Crystal; Symmetry; System; Functional; Lattice thermal conductivity at a crystallite size of 100 nm [W m⁻¹ K⁻¹]; Isochoric heat capacity per unit volume [MJ/(m³ K)]
RbIn(SeO4)2; #148; at 300 K; r²SCAN; 1.0; 1.93